{"compound": "AuCd3", "space_group": "No. 221", "method": "SevenNet-0 (machine-learned potential)", "conventional cell volume (4 atoms) [Å³]": 82.45, "volume per atom [Å³]": 20.61}
{"compound": "TiO2 (titanium dioxide)", "space_group": "No. 152", "method": "DFT (PBEsol)", "conventional cell volume (9 atoms) [Å³]": 177.3}
{"compound": "Y2GaSn2As", "space_group": "No. 38", "method": "PET-MAD-S 1.6 (machine-learned potential)", "remark": "doubtful: it relaxed to a cell whose proportions differ from the given one's by over 8%", "conventional cell volume [Å³]": 287.2, "number of formula units Z": 2}
{"compound": "MnPd2Cu2Au", "space_group": "Pmc21", "method": "r2SCAN meta-GGA", "conventional cell volume [Å³]": 170.6, "number of atoms in the cell": 12}
{"compound": "Ta3Co8Al", "space_group": "R3m", "method": "PET-OMat-S (machine-learned potential)", "conventional cell volume (hexagonal axes) [Å³]": 447.0, "number of formula units Z": 3}
{"compound": "VSnSe3Te", "space_group": "No. 8", "method": "rev-vdW-DF2", "conventional cell volume (Z = 2) [Å³]": 300.6}
{"compound": "Y2FeCo3", "space_group": "No. 166", "method": "DFT (PBEsol)", "conventional cell volume (hexagonal axes, Z = 3) [Å³]": 266.4}
{"compound": "CsAgPdCl6", "space_group": "F-43m", "method": "HSEsol", "conventional cell volume (36 atoms) [Å³]": 969.1, "volume per atom [Å³]": 26.92}